| Crystal | Space group | Method | Remark | Result |
|---|---|---|---|---|
| XeF2 | I4/mmm | r²SCAN+D3(BJ) | - | cell volume V 125.4 Å³; number of atoms in the cell 6 |
| Fe2Mn | #164 | DFT (r2SCAN) | doubtful | conventional cell volume (Z = 1) 38.57 Å³; volume per atom 12.86 Å³ |
| La3Ta2N6 | I4/mmm | DFT (r2SCAN) | - | unit cell volume (Z = 2) 334.2 Å³; volume per atom 15.19 Å³ |
| V6N2O | #162 | rMS-RPBEl | - | unit-cell volume (Z = 1) 95.01 Å³; volume per atom 10.56 Å³ |
| LaFeCoB2 | #119 | DFT (r2SCAN) | - | cell volume 134.0 Å³; number of atoms in the cell 10 |
| ScVRu2 | #225 | DFT (r2SCAN) | - | volume of the conventional unit cell 233.6 Å³; number of atoms in the cell 16 |
| Ca2As | #139 | DFT-PBE | - | unit cell volume (Z = 4) 332.8 Å³ |
| Sn4ZnSeTe4 | #160 | PET-MAD-S 1.6 (machine-learned potential) | doubtful: it relaxed to a cell whose proportions differ from the given one's by over 8% | cell volume V (hexagonal axes, Z = 3) 933.8 Å³ |
| RuAl2 | #139 | PET-OMat-S (machine-learned potential) | - | conventional cell volume 84.06 Å³; number of atoms in the cell 6; volume per atom 14.01 Å³ |
| TiV2TaC4 | R3m | HISS | - | cell volume V (hexagonal axes, 24 atoms) 227.3 Å³ |
| Rb3Mn2FeF9 | P63/mmc | PBE+U | - | cell volume 492.0 Å³; number of formula units Z 2 |
| TaBe3 | #166 | DFT (LDA) | - | cell volume V (hexagonal axes, 36 atoms) 358.2 Å³ |
| cesium peroxide | #71 | revPBE | - | cell volume 240.4 Å³; number of atoms in the cell 8 |
| TiTaMo4 | #38 | PET-OMat-S (machine-learned potential) | - | unit cell volume (Z = 2) 193.9 Å³ |
| ScInAl2N4 | P2/m | DFT-PBEsol | - | unit cell volume 80.67 Å³; number of formula units Z 1 |
| W2MoSe2S2Te2 | #8 | PET-OMAD-S+D3(BJ) (machine-learned potential) | - | unit cell volume (Z = 2) 347.6 Å³ |